Computed values

| Compound | Symmetry | Method | Result |
|---|---|---|---|
| α-vanadium(IV) oxide sulfate | - | r2SCAN+U+rVV10 | mean Bader basin volume (V) 7.4 Å³; mean Bader basin volume (S) 3.3 Å³; mean Bader basin volume (O) 13.2 Å³ |
| AuIn₂Se₄ | I4̄ | r2SCAN+rVV10 | mean Bader basin volume (Au) 25.9 Å³; mean Bader basin volume (In) 20.8 Å³; mean Bader basin volume (Se) 30.4 Å³ |
| Ca₃Zn₃In₈ | Immm | r²SCAN | mean Bader basin volume (Ca) 15.4 Å³; mean Bader basin volume (Zn) 18.9 Å³; mean Bader basin volume (In) 28.9 Å³ |
| Ti6FePd | C2/m | r²SCAN | mean Bader basin volume (Ti) 13.7 Å³; mean Bader basin volume (Fe) 18.6 Å³; mean Bader basin volume (Pd) 23.9 Å³ |
| Cs₂Pt₃NpS₆ | Fmmm | r2SCAN+rVV10 | mean Bader basin volume (Cs) 36.1 Å³; mean Bader basin volume (Pt) 21.4 Å³; mean Bader basin volume (Np) 18.3 Å³; mean Bader basin volume (S) 25.7 Å³ |
| Ba₂Ag₄AuGa₃ | P4̄m2 | r²SCAN | mean Bader basin volume (Ba) 26.7 Å³; mean Bader basin volume (Ag) 23.9 Å³; mean Bader basin volume (Au) 26.1 Å³; mean Bader basin volume (Ga) 20.9 Å³ |
| Cs3BaMg2Br9 | P-3m1 | r2SCAN+rVV10 | mean Bader basin volume (Cs) 40.8 Å³; mean Bader basin volume (Ba) 26.3 Å³; mean Bader basin volume (Mg) 6.0 Å³; mean Bader basin volume (Br) 40.8 Å³ |
| MgPd₂F₈ | C2/m | r²SCAN | mean Bader basin volume (Mg) 4.6 Å³; mean Bader basin volume (Pd) 12.4 Å³; mean Bader basin volume (F) 13.3 Å³ |